tetragonal BeS5Zn4 (space group I-4m2) was studied in r²SCAN, where its energy above hull equals 22 meV/atom, its cohesive energy equals 3.45 eV/atom and its density equals 3.87 g/cm³.
rhombohedral HISeZr (space group R3m) was studied in r2SCAN+rVV10, where its energy above hull equals 0.0 meV/atom, its cohesive energy equals 4.26 eV/atom, its density equals 5.94 g/cm³ and its formation energy with spin-orbit coupling equals -1.137 eV/atom.
Within r²SCAN, tetragonal lithium zinc thiophosphate (LiZnPS4) (space group I-4) is found to have an energy above hull of 0.0 meV/atom, a cohesive energy of 3.40 eV/atom and a density of 2.57 g/cm³.
Within r2SCAN+rVV10, orthorhombic As2Br2Cd3Hg (space group Pmma) is found to have an energy above hull of 26 meV/atom, a cohesive energy of 2.18 eV/atom, a density of 5.91 g/cm³ and a formation energy with spin-orbit coupling of -0.449 eV/atom.